Simulation summary

| compound | space group | theory | result |
|---|---|---|---|
| Co2P2O7 | C2/c | r2SCAN+U | valence-band separation E_v1 − E_v2 within the VBM spin channel 0.12 eV |
| scandium nickel arsenide (Sc2NiAs) | Amm2 | DFT (r2SCAN) | scandium 3d occupation number per atom 1.9; band center ε_3d − E_F of occupied Sc states -2.25 eV; nickel 3d occupation number per atom 8.9; band center ε_3d − E_F of occupied Ni states -2.10 eV; arsenic 4s occupation number per atom 1.6; band center ε_4s − E_F of occupied As states -11.96 eV |